DFT results

compound & space group & functional & remark & result \\
\hline
monoclinic C5H5Br3GaN & P2_1/c & DFT (LDA) & - & cell volume V 863.0 Å³; number of atoms in the cell 60; volume per atom 14.38 Å³ \\
K7CuO4 & Imm2 & DFT (PBEsol) & - & cell volume V 545.1 Å³; number of formula units Z 2; volume per atom 22.71 Å³ \\
monoclinic Y3Ag4InSe8 & C2/m & DFT (PBEsol) & - & cell volume V 932.2 Å³; number of formula units Z 2 \\
cubic Mn2NiSn & F-43m & DFT (PBEsol) & not the ground state & cell volume V (Z = 4) 209.8 Å³ \\
YAl7N8 & Pmc21 & DFT (r2SCAN) & - & cell volume V (Z = 2) 358.7 Å³ \\
monoclinic Al4As2S3 & Cc & r²SCAN+rVV10 & - & cell volume V (Z = 4) 804.6 Å³ \\
orthorhombic LaCu2Sb2 & Cmcm & DFT (r2SCAN) & - & cell volume V (Z = 4) 448.8 Å³ \\
orthorhombic InVO4 & Cmcm & r²SCAN+rVV10 & - & cell volume V (24 atoms) 320.2 Å³ \\
Hf9Zn7 & Pm-3m & DFT (r2SCAN) & - & cell volume V (Z = 1) 291.8 Å³; volume per atom 18.24 Å³ \\
K2YbHgF6 & C2 & DFT (r2SCAN) & - & cell volume V 365.0 Å³; number of formula units Z 2 \\
tetragonal Pb3Zr2Se7 & I4/mmm & DFT (LDA) & - & cell volume V (Z = 2) 643.0 Å³ \\
monoclinic Ta4V3 & C2/m & DFT (PBEsol) & - & cell volume V 219.4 Å³; number of formula units Z 2 \\
c-Si & - & Tersoff (force field) & - & cell volume V (8 atoms) 160.3 Å³ \\
orthorhombic Sr4NiZn3 & Pmm2 & r²SCAN+rVV10 & - & cell volume V 234.3 Å³; number of atoms in the cell 8 \\
zinc-blende GaP & - & r²SCAN+rVV10 & - & cell volume V (Z = 4) 160.7 Å³; volume per atom 20.09 Å³ \\
tetragonal W4Ag & I4/mmm & r²SCAN+SOC & - & cell volume V (10 atoms) 162.6 Å³ \\
monoclinic CO2 & C2/c & DFT (PBE) & - & cell volume V (24 atoms) 191.4 Å³ \\
MoIr5Al4 & P4/mmm & hybrid DFT (HSE06) & - & cell volume V (10 atoms) 135.2 Å³; volume per atom 13.52 Å³ \\
YZnSn2 & P4/nmm & hybrid DFT (HSE06) & - & cell volume V 185.9 Å³; number of atoms in the cell 8 \\
tetragonal TaWMo & I4mm & DFT (r2SCAN) & - & cell volume V 98.34 Å³; number of formula units Z 2; volume per atom 16.39 Å³ \\
LiCaCd2F8 & Pmmm & DFT (r2SCAN) & - & cell volume V 150.1 Å³; number of atoms in the cell 12; volume per atom 12.51 Å³ \\
tetragonal CrCu3 & I4/mmm & hybrid DFT (HSE06) & - & cell volume V 104.6 Å³; number of atoms in the cell 8; volume per atom 13.08 Å³ \\
cubic LiHfRhGe & F-43m & DFT (PBEsol) & - & cell volume V (16 atoms) 234.4 Å³ \\
monoclinic Zn2SSe & C2 & AM05 & - & cell volume V 171.1 Å³; number of atoms in the cell 8; volume per atom 21.39 Å³ \\
monoclinic K2Sb4S7 & C2/c & DFT (r2SCAN) & - & cell volume V (52 atoms) 1460 Å³ \\
trigonal AlHfNbO6 & P-31c & DFT (PBEsol) & - & cell volume V (Z = 2) 194.3 Å³; volume per atom 10.79 Å³ \\
GaSc2N3 & P3m1 & DFT (PBE) & - & cell volume V (Z = 2) 162.7 Å³ \\
TiP & P63/mmc & DFT (PBEsol) & - & cell volume V (4 atoms) 61.33 Å³ \\
GaAlTe2Se & Cc & hybrid DFT (HSE06) & - & cell volume V (Z = 4) 608.6 Å³ \\
anti-CdI2-type Ti2O & P-3m1 & hybrid DFT (HSE06) & - & cell volume V 35.73 Å³; number of atoms in the cell 3 \\
hexagonal Zr12C6As2PSe3 & P-62m & SevenNet-0 (machine-learned potential) & - & cell volume V (Z = 1) 397.3 Å³ \\
monoclinic La2Pt6BSb & Cm & DFT (r2SCAN) & - & cell volume V 395.0 Å³; number of atoms in the cell 20 \\